First-principles data

| Crystal | Space group | Case | measured | Functional | Result |
|---|---|---|---|---|---|
| bismuth indate (BiInO₃) | Pna2₁ | Oᵢ | - | hybrid DFT (HSE06) | transition level above valence band (0/-2) 1.54 eV; transition level below conduction band (0/-2) 2.63 eV |
| ClGd₃S₈Si₂ | C2/c | - | - | DFT (r2SCAN) | magnetic moment 0.0 μB per atom |
| AlHNaSb | R3m | - | - | DFT (PBEsol) | elastic constant C11 69.28 GPa; elastic constant C12 21.92 GPa; elastic constant C13 10.94 GPa; elastic constant C33 45.17 GPa; elastic constant C44 -3.60 GPa |
| orthorhombic lanthanum orthotantalate | - | - | - | G0W0 from r2SCAN | complexity factor of the electrons by G0W0 4.1; electron mass by G0W0, in the lightest direction 0.78 mₑ; electron mass by G0W0, in the heaviest direction 5.99 mₑ; assured complexity factor of the electrons by G0W0 1.3; assured density-of-states mass of the electrons by G0W0 2.48 mₑ |
| BeF₅Ga | C2/c | - | - | hybrid DFT (HSE06) | theoretical least direct gap 8.93 eV; theoretical band gap with spin-orbit coupling 8.93 eV |
| Cu₂Pd₈S | Immm | - | - | DFT (r2SCAN) | formation energy -0.1 eV per atom |
| ordered La₃CuSi₀.₅Ge₀.₅Se₇ | P3 | - | - | DFT (r2SCAN) | lowest optical phonon at the zone centre (negative if imaginary) 42.71 cm⁻¹ |
| ClCrMoO₄ | C2/m | - | - | r2SCAN+U | nearest neighbours (Mo–O) 1.76 Å; nearest neighbours (Cr–O) 1.96 Å; nearest neighbours (Cr–Cl) 2.35 Å |
| MgCd3SeTe3 | Amm2 | - | - | optPBE-vdW | electron effective mass 0.07 electron masses |
| MnO₈Sn₂Te | Cmmm | - | - | r2SCAN+U | field gradient Vzz (Mn) 5.69 ×10²¹ V/m²; field gradient's asymmetry (Mn) 0.71; quadrupole coupling size (Mn) 45.4 MHz; highest NQR line (Mn) 12.6 MHz; field gradient Vzz (Sn) -6.71 ×10²¹ V/m²; field gradient's asymmetry (Sn) 0.01 |
| Sr3Zr2O7 | Ccce | - | - | DD-r2SCANH with spin-orbit coupling | theoretical band gap 6.6 eV |
| lutetium/SiGe (001) | - | - | - | r2SCAN with HSE06 band edges | electron barrier 0.221 eV; hole barrier 0.813 eV |
| wurtzite magnesium selenide | - | - | MgSe (zinc blende, F-43m): band gap 4.05 eV (300 K) | G0W0 with spin-orbit coupling | theoretical band gap 4.5 eV |
| Sc2VAsO8 | I-4m2 | - | - | DFT (PBEsol) | mean electronic relative permittivity 4.657; long-wavelength refractive index (mean over directions) 2.158; birefringence (extraordinary less ordinary index) 0.211 |
| Fr2KScF6 | Fm-3m | - | - | DFT (r2SCAN) | theoretical band gap 7.5 eV |
| Zn₃Mo₂O₉ (001) covered by actinium (111) | - | - | - | r2SCAN+rVV10 | shortest distance across 2.28 Å; interface dipole -1.40 eV |